Calculated properties

Formula; Space group; Functional; Cell volume (Z = 2) [Å³]
platinum(II) sulfide; P4_2/mmc; LDA; 72.10